First-principles data

1. orthorhombic BeSiN2, Al(Be): r2SCAN with HSE06 band edges (remark: further charges may be stable) ZPL for capture of a valence-band hole (initial charge state -1) 5.65 eV, relaxation energy for hole capture in charge state -1 1.62 eV, ⟨ħω⟩ (h⁺ capture, initial q = -1) 90 meV, Huang–Rhys factor S (lower bound, hole capture, q = -1) 17.9, classical hole capture barrier (q = -1) 2.52 eV, emission peak energy for radiative hole capture in charge state -1 4.03 eV
2. tetragonal Ca4MgO5 (I4, No. 79): DFT (r2SCAN) position of the hole polaron level relative to the valence band edge 1.49 eV, hole self-trapping energy 0.435 eV